Formula, Symmetry, Theory, Result
As4SeS3Br4, Cm, r2SCAN+D3(BJ), maximum phonon frequency at Γ (simulation cell) 358.9 cm⁻¹
tetragonal CsGaF₄, "P4/mmm, tetragonal", r²SCAN, maximum phonon frequency at Γ (simulation cell) 615.5 cm⁻¹
monoclinic IrRu, "C2/m, monoclinic", SevenNet-0 (machine-learned potential), maximum phonon frequency at Γ (simulation cell) 129.8 cm⁻¹; enthalpy of mixing ΔH_mix with respect to pure P63/mmc ruthenium and P63/mmc iridium -37.53 meV atom⁻¹
cubic Cr₃PtN, "Pm-3m, cubic", PET-OMat-S (machine-learned potential), maximum phonon frequency at Γ (simulation cell) 650.1 cm⁻¹
triclinic ordered Ta₀.₅Nb₀.₅P₂, "P1, triclinic", PBEsol, maximum phonon frequency at Γ (simulation cell) 444.0 cm⁻¹
K2AuBr3Cl, Amm2, HSEsol, maximum phonon frequency at Γ (simulation cell) 248.0 cm⁻¹; mixing enthalpy with respect to P4/mmm K₂AuBr₄ and P4/mmm K₂AuCl₄ -0.359 meV atom⁻¹
orthorhombic Cs₄PdPtH₄, "Cmmm, orthorhombic", HSE06, maximum phonon frequency at Γ (simulation cell) 1950 cm⁻¹; mixing enthalpy with respect to I4/mmm Cs₂PdH₂ and I4/mmm Cs₂PtH₂ -0.331 meV atom⁻¹